DFT results

tetragonal AgYLa [I4mm, #107] by r2SCAN => states at the Fermi level per eV per atom of its element (La 5d) 0.98, states at the Fermi level per eV per atom of its element (La 4f) 0.10, states at the Fermi level per eV per atom of its element (Y 4d) 0.84, states at the Fermi level per eV per atom of its element (Ag 4d) 0.053
Ag2CaPbCl6 [R3] by r2SCAN (remark: without LO-TO splitting) => highest zone-center phonon 230 cm⁻¹
monoclinic ZrTeO5 [C2/c, #15] by r2SCAN => electrons per atom (filled shells, O 2p) 5.0, band centre from the valence band top (filled shells, O 2p) -2.87 eV
CaInGaSn [Pmmm] by r2SCAN => volume 24 Å³ per atom
CrB-type yttrium monosilicide, under +2.25% shear between [001] and [010] by HSE06 => calculated band gap 0.0 eV; vs experimental value: unstrained YSi (Cmcm): band gap = 0 eV (metallic, no gap)
trigonal Cu3HgS3Te [P3m1, #156] by PBEsol => volume 20 Å³ per atom
RbCrUO6 [P21/c] by r2SCAN+U (remark: One compound that might be among its lowest competing phases, Rb2Cr2U2O17 (space group P2_1/c, with 92 atoms in its primitive cell), went uncalculated, so the energy above the hull may be too low) => energy above hull 0.0 meV/atom
BeTlBr3 [C2/m], (001) surface, 5.4 Å film by LDA => surface electron affinity 3.1 eV
cubic gallium arsenide, N-S pair (NAs–SAs) by HSE06 (remark: the host may rearrange around N_As–S_As(-1)) => metastable transition level above valence band (0/-1) 1.23 eV, metastable transition level below conduction band (0/-1) 0.12 eV
triclinic SrNi2P2O8 [P-1, #2], T/K = 600 by r2SCAN+U => lattice thermal conductivity within one 100 nm grain (a) 1.5 W/(m K), lattice thermal conductivity within one 100 nm grain (b) 1.2 W/(m K), lattice thermal conductivity within one 100 nm grain (c) 1.2 W/(m K)
Fr3K2H5 [C2/m] by r2SCAN+rVV10 => electron effective mass 0.46 electron masses
tetragonal ordered Ta0.5Nb2.5W [I4/mmm, #139] by SG4 => density of states within about 0.2 eV of the Fermi level 1.103 states/eV per atom